## Fe6CN in R-3
r²SCAN results
quadrupole coupling size (N): 0.379 MHz
highest NQR line (N): 0.284 MHz

## AuSiP in R3m
r²SCAN results
calculated least direct gap: 1.29 eV

## Cu2MnTe2 in F-43m
r²SCAN results
net moment: 0.0 μB per atom

## Sc6GaSb2 in P-62m
r²SCAN results
states at the Fermi level per eV per atom of its element (Sc 3d): 0.76
states at the Fermi level per eV per atom of its element (Ga 4s): 0.031
states at the Fermi level per eV per atom of its element (Ga 4p): 0.14
states at the Fermi level per eV per atom of its element (Sb 5s): 0.002
states at the Fermi level per eV per atom of its element (Sb 5p): 0.058

## barium sulphate (BaSO4) in Pnma
optB88-vdW results
elastic constant C33: 112 GPa
elastic constant C44: 7.0 GPa
elastic constant C66: 26.2 GPa

## Ca5Al2Sb6 in Pbam, n-type carriers
HSE06 with spin–orbit coupling results
Seebeck coefficient at 900 K (doping 1e+18 per cm³): -33 μV/K
Seebeck coefficient at 900 K (doping 1e+19 per cm³): -273 μV/K
Seebeck coefficient at 900 K (doping 1e+20 per cm³): -200 μV/K
Seebeck coefficient at 900 K (doping 1e+21 per cm³): -50 μV/K

## AcPdPt2Ga2 in P-3m1
r²SCAN results
absorption of a small sphere in water (400 to 700 nm): 23 μm²/μm³
absorption of a small sphere in water (700 to 1350 nm): 4.3 μm²/μm³

## Li6Fe5CoAs6 in C222, double counting: fixed, bands: r2scan, kelvin: 600
r2SCAN+DMFT at 600 K with a fixed double counting results
magnetic ions' share of the states at the poorer edge of the gap by DMFT, taken as 0 if there is no gap or a wide band sets it: 0.00 %

## lanthanum chromium triantimonide (LaCrSb3) in Pbcm, (010) surface, Sb-terminated, with half a plane of La2Sb2 and 2 Cr beneath
r2SCAN+rVV10 results
work function: 4.3 eV

## In(101) on a SiO2(110) (rutile type) substrate
r2SCAN+rVV10 with HSE06 band edges results
electron barrier: 2.93 eV

## Li3Ra2TaN4 in C2/c
r²SCAN results
hole mass (along [101]): 0.92 m_e
hole mass (at 2° from [10−1]): 6.6 m_e
hole mass (along b): 11 m_e

## ZrSnTe4 in Cmc21, electrons
HSE06 with spin–orbit coupling results
Seebeck coefficient at 300 K (doping 1e+18 per cm³): -465 μV/K
Seebeck coefficient at 300 K (doping 1e+19 per cm³): -273 μV/K
Seebeck coefficient at 300 K (doping 1e+20 per cm³): -120 μV/K
Seebeck coefficient at 300 K (doping 1e+21 per cm³): -26 μV/K

## Y2MgZn16 in R3m
r²SCAN results
unscreened plasma energy of free electrons: 4.26 eV
least unscreened plasma energy over polarisations: 4.16 eV
lowest plasmon: 12.59 eV
sunlight absorbed by an opaque piece: 34 %
daylight through a 10 nm film: 12 %
width of hyperbolic range: 0.00 eV

## Li2TaNbO6 in Amm2
GGA-PBEsol results
lowest optical phonon at the zone centre (negative if imaginary): 66.32 cm⁻¹
mean electronic relative permittivity: 3.342
mean lattice thermal conductivity at 300 K: 4.571 W/(m K)
mean lattice thermal conductivity at 300 K with a single isotope of each element: 4.612 W/(m K)
long-wavelength refractive index (mean over directions): 1.828

## film of WN(0001) on trigonal Si3N4(10-10)
r2SCAN+rVV10 results
shortest distance across: 1.94 Å
interface dipole: 1.01 eV

## BiCuSe3 in C2/m
r2SCAN+rVV10 results
energy of formation: -0.2 eV per atom

## Cd3TeS2 in Fdd2, S vacancy, site 8a at 0 0 0.14, in the growth that favours it most
r2SCAN+rVV10 with HSE06 band edges results
remark: further charges may be stable
formation energy with Fermi level at valence band top (charge +2): -0.33 eV
formation energy with Fermi level at valence band top (charge 0): 1.32 eV

## Ag48PbS23 in Amm2
r2SCANh results
energy of formation: -0.1 eV per atom

## Eu2PI (10-14) surface in R-3m, Eu-terminated, with PI beneath
r2SCAN+rVV10 results
work function: 2.6 eV

## VTaC2 in P4mm, neutral vanadium-on-tantalum antisite defect (site 2 of 3), 48 atoms per supercell
r²SCAN results
density of states within about 0.4 eV of the Fermi level: 0.440 states/eV per atom

## AcCoSi3 (100) surface in I4mm, non-spin-polarized
r²SCAN results
surface energy: 1.1 J/m²

## Pd2PtSe6 in R-3
r2SCAN+rVV10 results
energy of formation: -0.4 eV per atom

## amorphous HfO2, Tl on Hf's site
HSE results
remark: this method missed its lab check; a learned potential made the glass; only 3 of 6 sites gave a value
standard deviation over sites of the vertical level above valence band (charge 0 to -1): 0.24 eV

## Ag2NiGeSe4 in I-4, non-spin-polarized
BLYP results
remark: doubtful: it includes the strain energy of another functional's geometry
energy relative to the ferromagnetic start: 16.52 meV per Ni atom